Simulation summary

H<sub>2</sub>TeO<sub>4</sub> in P2<sub>1</sub>2<sub>1</sub>2<sub>1</sub>, no. 19; r²SCAN+D3(BJ); cell volume 306.6 Å³; number of formula units Z 4
Li3Zn in P63/mmc; PBEsol; cell volume (8 atoms) 129.3 Å³
PbGe<sub>5</sub>C<sub>2</sub> in Pmm2, no. 25; HISS+SOC; cell volume 144.9 Å³; number of formula units Z 1; volume per atom 18.11 Å³
thortveitite-type In<sub>2</sub>Ge<sub>2</sub>O<sub>7</sub> in C2/m, no. 12; PET-OMat-S (machine-learned potential); cell volume 296.8 Å³; number of formula units Z 2
NbRu in R-3m, no. 166; r²SCAN; cell volume (hexagonal axes, Z = 3) 95.10 Å³
cinnabar CdTe in P3121; PET-OMat-S (machine-learned potential); cell volume 193.9 Å³; number of atoms in the cell 6
Zr<sub>3</sub>N<sub>2</sub> in C2/m, no. 12; PBE; cell volume 146.2 Å³; number of formula units Z 2
CoPd<sub>2</sub>Ni in Pmm2, no. 25; SevenNet-l3i5 (machine-learned potential); cell volume 53.13 Å³; number of atoms in the cell 4
rock-salt HfN in Fm-3m; vdW-DF-cx; cell volume 92.32 Å³; number of formula units Z 4
KBiHgSe3 in Cmcm; r²SCAN+rVV10; cell volume 689.8 Å³; number of atoms in the cell 24
BaLaTi<sub>2</sub>O<sub>5</sub> in P4/mmm, no. 123; r²SCAN+U; cell volume 122.5 Å³; number of atoms in the cell 9
Sr2Bi in I4/mmm; PBE+D3(BJ); cell volume 461.4 Å³; number of atoms in the cell 12